Computed values

## Y2GeO5 (#62)
r2SCAN results
electron polaron coupling constant α: 1.85
electron polaron binding energy E_p: 136 meV
m*_pol (electron): 0.69 m0
valence-band Fröhlich constant: 5.03
E_bind of the hole polaron: 386 meV
mean polar LO phonon energy: 72 meV

## Sr5CaAl2O8F2 (Fmm2)
r2SCAN results
electron polaron coupling constant α: 2.74
electron polaron binding energy E_p: 147 meV
m*_pol (electron): 0.74 m0
mean polar LO phonon energy: 52 meV

## SrSnO3 (R-3c)
r2SCAN results
electron polaron coupling constant α: 1.90
electron polaron binding energy E_p: 108 meV
m*_pol (electron): 0.49 m0
valence-band Fröhlich constant: 4.47
E_bind of the hole polaron: 264 meV
mean polar LO phonon energy: 55 meV

## BaIn2O4 (Pnma)
r2SCAN results
electron polaron coupling constant α: 1.22
electron polaron binding energy E_p: 77 meV
m*_pol (electron): 0.34 m0
mean polar LO phonon energy: 62 meV

## ZnMg2F6 (#58)
r2SCAN results
electron polaron coupling constant α: 3.28
electron polaron binding energy E_p: 216 meV
m*_pol (electron): 1.1 m0
valence-band Fröhlich constant: 15.4
mean polar LO phonon energy: 63 meV

## orthorhombic Mo3In2O12
r2SCAN results
electron polaron coupling constant α: 9.36
mean polar LO phonon energy: 51 meV

## Sr2CaMoN4 (Pmn21)
r2SCAN results
electron polaron coupling constant α: 2.52
electron polaron binding energy E_p: 147 meV
m*_pol (electron): 3.1 m0
valence-band Fröhlich constant: 2.50
E_bind of the hole polaron: 147 meV
h⁺ polaron eff. mass: 3.0 m0

## NaAlO2 (Pna21)
r2SCAN results
electron polaron coupling constant α: 2.09
electron polaron binding energy E_p: 151 meV
m*_pol (electron): 0.65 m0
valence-band Fröhlich constant: 6.69
mean polar LO phonon energy: 70 meV

## Zr2La2O7 (#12)
r2SCAN results
electron polaron coupling constant α: 2.08
electron polaron binding energy E_p: 146 meV
m*_pol (electron): 0.82 m0
valence-band Fröhlich constant: 4.02
E_bind of the hole polaron: 292 meV

## MgSO4·H2O (C2/c)
r2SCAN results
electron polaron coupling constant α: 2.41
electron polaron binding energy E_p: 197 meV
m*_pol (electron): 0.82 m0
valence-band Fröhlich constant: 8.09
mean polar LO phonon energy: 79 meV

## BaZr2F10 (C2/c)
r2SCAN results
electron polaron coupling constant α: 13.3
valence-band Fröhlich constant: 27.1
mean polar LO phonon energy: 44 meV

## Ba10P6O24S (#147)
r2SCAN results
electron polaron coupling constant α: 5.80
valence-band Fröhlich constant: 14.2
mean polar LO phonon energy: 37 meV

## C5H4O4 (#63)
r2SCAN+rVV10 and r2SCAN results
electron polaron coupling constant α: 4.35
electron polaron binding energy E_p: 148 meV
m*_pol (electron): 10 m0
valence-band Fröhlich constant: 4.31
E_bind of the hole polaron: 140 meV
h⁺ polaron eff. mass: 11 m0

## Mg2SiSe4 (I-42m)
r2SCAN+rVV10 and r2SCAN results
electron polaron coupling constant α: 1.47
electron polaron binding energy E_p: 54 meV
m*_pol (electron): 1.2 m0
mean polar LO phonon energy: 36 meV

## BaLa2PtO5 (P4/mbm)
r2SCAN results
electron polaron coupling constant α: 2.48
electron polaron binding energy E_p: 113 meV
m*_pol (electron): 1.2 m0
valence-band Fröhlich constant: 4.59
E_bind of the hole polaron: 218 meV
h⁺ polaron eff. mass: 8.9 m0

## Na5TbMo4O16 (I41/a)
r2SCAN results
electron polaron coupling constant α: 6.28
valence-band Fröhlich constant: 8.86
mean polar LO phonon energy: 52 meV

## cubic SnBaO3
r2SCAN results
electron polaron coupling constant α: 1.21
electron polaron binding energy E_p: 72 meV
m*_pol (electron): 0.24 m0
valence-band Fröhlich constant: 3.55
E_bind of the hole polaron: 217 meV
h⁺ polaron eff. mass: 4.2 m0

## ordered Ba0.5Sr0.5S (#166)
r2SCAN+rVV10 and r2SCAN results
electron polaron coupling constant α: 1.93
electron polaron binding energy E_p: 67 meV
m*_pol (electron): 0.65 m0
valence-band Fröhlich constant: 2.67
E_bind of the hole polaron: 94 meV
h⁺ polaron eff. mass: 1.4 m0

## GaCuTeSe (#24)
r2SCAN+rVV10 and r2SCAN results
electron polaron coupling constant α: 0.096
electron polaron binding energy E_p: 2.6 meV
m*_pol (electron): 0.077 m0
valence-band Fröhlich constant: 0.231
E_bind of the hole polaron: 6.4 meV
mean polar LO phonon energy: 27 meV

## defect chalcopyrite In2HgSe4
r2SCAN+rVV10 and r2SCAN results
electron polaron coupling constant α: 0.476
electron polaron binding energy E_p: 9.1 meV
m*_pol (electron): 0.12 m0
valence-band Fröhlich constant: 1.02
E_bind of the hole polaron: 20 meV
h⁺ polaron eff. mass: 0.64 m0

## Pr4O4Se3 (#38)
r2SCAN results
electron polaron coupling constant α: 1.42
electron polaron binding energy E_p: 52 meV
m*_pol (electron): 0.39 m0
valence-band Fröhlich constant: 2.04
E_bind of the hole polaron: 70 meV
h⁺ polaron eff. mass: 1.4 m0

## Al11O15N (#1)
r2SCAN results
electron polaron coupling constant α: 1.56
electron polaron binding energy E_p: 162 meV
m*_pol (electron): 0.53 m0
mean polar LO phonon energy: 102 meV

## double perovskite TaScCa2O6
r2SCAN results
electron polaron coupling constant α: 2.58
electron polaron binding energy E_p: 210 meV
mean polar LO phonon energy: 79 meV

## RbGeBr3 (Pna21)
r2SCAN+rVV10 and r2SCAN results
electron polaron coupling constant α: 2.80
electron polaron binding energy E_p: 58 meV
valence-band Fröhlich constant: 2.09
E_bind of the hole polaron: 43 meV
h⁺ polaron eff. mass: 0.47 m0
mean polar LO phonon energy: 20 meV